Formula  Symmetry  Case  Functional  Median phonon group velocity (heat-carrying modes, minimum-κ direction) [km/s]  κ-weighted median phonon lifetime for transport along the least conductive direction [ps]
molybdenum sulfide selenide (MoSeS)  P-3m1, No. 164  at 600 K  r²SCAN+rVV10  1.4  35